tetragonal IrMnTi4 (P4/mmm, #123); r2SCAN; max. atomic-sphere spin moment m_s: 1.85 μ_B
epsilon-Al8Fe5; r2SCAN; max. atomic-sphere spin moment m_s: 2.39 μ_B; energy of the most stable non-altermagnetic spin configuration with respect to the most stable altermagnetic one: -130 meV per magnetic atom